First-principles data

| crystal | symmetry | functional | result |
|---|---|---|---|
| Zr2N2Se | P63/mmc | r2SCAN meta-GGA | lowest optical phonon at the zone centre (negative if imaginary) 71.62 cm⁻¹ |
| HeAs2O3 | Fd-3m | r²SCAN+rVV10 | energy above hull 14 meV/atom; cohesive energy 3.51 eV/atom; density 3.83 g/cm³ |
| SnGe3Si6 | Imm2 | r2SCAN meta-GGA | theoretical band gap 0.26 eV |
| rhodium disulfide (RhS2) | Pnma | r2SCAN meta-GGA | energy of formation -0.57 eV/atom |
| Pd2CuGe | Cmcm | r2SCAN meta-GGA | plasma frequency 5.47 eV; rms Fermi velocity 5.61 ×10⁵ m/s; resistivity times mean free path 10.6 ×10⁻¹⁶ Ω m²; lowest plasma frequency 5.30 eV; highest plasma frequency 5.73 eV; resistivity times mean free path along best axis 9.53 ×10⁻¹⁶ Ω m² |
| C10H6N2S3 | P21 | r²SCAN+rVV10 shifted to the HSE06 gap | refractive index at 589 nm (nearly perpendicular to the bc plane) 1.76; refractive index at 589 nm (at 3° from c) 2.19; refractive index at 589 nm (along b) 2.61 |
| CsFe2S3 | Cmcm | r2SCAN meta-GGA | mean field temperature 1910 K; Curie Weiss temperature -1530 K; magnon bandwidth 286 meV; fastest magnon speed 96 km/s |
| CoNi3Pd2 | P3m1 | DFT (PBEsol) | elastic constant C13 131.8 GPa; elastic constant C33 371.4 GPa; elastic constant C44 70.62 GPa; largest spin moment on one atom 1.808 μB; Poisson's ratio (Hill average) 0.319; longitudinal speed of sound in a polycrystal 5.698 km/s |
| SrInAlS4 | Cmcm | r²SCAN+rVV10 shifted to the HSE06 gap | refractive index at long wavelengths 2.13; electronic permittivity 4.54; refractive index at 589 nm 2.22; birefringence at long wavelengths 0.103; birefringence at 589 nm 0.121; onset of direct absorption at 1 per μm 3.16 eV |
| cubic antiperovskite Ba3SbN | Pm-3m | r²SCAN+rVV10 | states at Fermi level with spin-orbit coupling 0.03 per eV per atom |
| Nb2VAuN | P4/mmm | r2SCAN meta-GGA | field gradient Vzz (Nb) -13.5 ×10²¹ V/m²; field gradient's asymmetry (Nb) 0.61; quadrupole coupling size (Nb) 104 MHz; highest NQR line (Nb) 16.8 MHz; field gradient Vzz (V) -6.07 ×10²¹ V/m²; field gradient's asymmetry (V) 0.00 |
| Pd2Ga2Al | P-3m1 | r2SCAN meta-GGA | energy of formation -0.64 eV/atom |